SnC (Fm-3m); r2SCAN; unit cell volume 107.5 Å³; number of atoms in the cell 8; volume per atom 13.43 Å³
Cs3K3BrCl2I3 (Cm); r2SCAN; unit cell volume (Z = 2) 1068 Å³